Calculated properties

- Ce3PuO8 [Cmmm]: r2SCAN net moment 0.3 μB/atom
- CaB4 (calcium tetraboride) [P4/mbm]: r2SCAN shear modulus 122 GPa, Young's modulus 287 GPa, Poisson ratio 0.18, density 2.65 g/cm³, hydrostatic bulk modulus 148 GPa, universal anisotropy index 0.51
- Pt (111) (Fm-3m) on Cs2ZrCl6 (111) (Fm-3m): r²SCAN+rVV10 (remark: this method failed a lab check: work of separation) work of separation 0.462 J/m²
- BiZn2O2(PO4) [Pnma]: r2SCAN electronic permittivity 3.79, ionic permittivity 10.7, refractive index 1.95, birefringence 0.127, reflectance below the gap 0.103, electronic polarisability 14.1 Å³ per formula unit
- Rb3ZnF7 [P4/mbm]: r2SCAN net moment 0.2 μB/atom
- AgCd2(PO4)2 [P-1]: r2SCAN net moment 0.0 μB/atom
- CuCrTiO4 [C222_1]: r²SCAN+U net moment 0.4 μB/atom
- MnNi5Ga6 [Immm], -1% biaxial strain in the (001) plane: PET-OMat-S (machine-learned potential) (remark: not the ground state) volume 12 Å³/atom
- YSc4AlN6 [Pm], hafnium at the scandium position (HfSc) (site 4 of 4), substitution level 1/16: HSE06 (remark: doubtful: it includes the strain energy of another functional's geometry) substitution energy -0.1 eV
- Hf6WSb2 [P-62m]: r2SCAN electrons per atom (filled shells, Hf 5d) 3.1, band centre from the Fermi level (filled shells, Hf 5d) -2.06 eV, electrons per atom (filled shells, W 5d) 5.1, band centre from the Fermi level (filled shells, W 5d) -2.22 eV, electrons per atom (filled shells, Sb 5s) 1.4, band centre from the Fermi level (filled shells, Sb 5s) -10.58 eV
- Rh (001) coating on YPO4 (100): r²SCAN+rVV10 with HSE06 band edges electron barrier 4.01 eV
- Hg2InBi5 [Cm]: r²SCAN+rVV10 states at the Fermi level per eV per atom of its element (Hg 5d) 0.018, states at the Fermi level per eV per atom of its element (In 5s) 0.093, states at the Fermi level per eV per atom of its element (In 5p) 0.29, states at the Fermi level per eV per atom of its element (Bi 6s) 0.028, states at the Fermi level per eV per atom of its element (Bi 6p) 0.41